Calculated properties

Within DFT (r2SCAN), SrPdGaGe2 [I-4m2, tetragonal] is found to have a reflectance at a wavelength of 450 nm of 53 %, a reflectance at a wavelength of 550 nm of 55 %, a reflectance at a wavelength of 633 nm of 53 % and a reflectance at a wavelength of 650 nm of 53 %.
Within DFT (r2SCAN), Ca3In2 [C2/c, monoclinic] is found to have a reflectance at a wavelength of 450 nm of 52 %, a reflectance at a wavelength of 550 nm of 60 %, a reflectance at a wavelength of 633 nm of 62 % and a reflectance at a wavelength of 650 nm of 63 %.
Within DFT (r2SCAN), LaYS2 [P4/mmm, tetragonal] is found to have a reflectance at a wavelength of 450 nm of 27 %, a reflectance at a wavelength of 550 nm of 47 %, a reflectance at a wavelength of 633 nm of 71 % and a reflectance at a wavelength of 650 nm of 73 %.
Within DFT (r2SCAN), Mg3CuAg2 [P4/mmm] is found to have a reflectance at a wavelength of 450 nm of 82 %, a reflectance at a wavelength of 550 nm of 81 %, a reflectance at a wavelength of 633 nm of 69 % and a reflectance at a wavelength of 650 nm of 68 %.
Within DFT (r2SCAN), CaSc3Ni8 [R3m, rhombohedral] is found to have a reflectance at a wavelength of 450 nm of 54 %, a reflectance at a wavelength of 550 nm of 63 %, a reflectance at a wavelength of 633 nm of 64 % and a reflectance at a wavelength of 650 nm of 65 %.
Within DFT (r2SCAN), MgPd8Te2 [C2/m, monoclinic] is found to have a reflectance at a wavelength of 450 nm of 56 %, a reflectance at a wavelength of 550 nm of 60 %, a reflectance at a wavelength of 633 nm of 58 % and a reflectance at a wavelength of 650 nm of 59 %.
Within DFT (r2SCAN), ordered Hf0.5Ti0.5As0.5P0.5 [P-3m1, trigonal] is found to have a reflectance at a wavelength of 450 nm of 44 %, a reflectance at a wavelength of 550 nm of 47 %, a reflectance at a wavelength of 633 nm of 51 % and a reflectance at a wavelength of 650 nm of 51 %.
Within r2SCAN+rVV10, Ca3AgSn3Bi2 [P-62m] is found to have a reflectance at a wavelength of 450 nm of 58 %, a reflectance at a wavelength of 550 nm of 49 %, a reflectance at a wavelength of 633 nm of 46 % and a reflectance at a wavelength of 650 nm of 45 %.